Formula; Space group; Functional; E_form [eV per atom]
Ni2Pt6Al; P42/mnm, tetragonal; r2SCAN meta-GGA; -0.4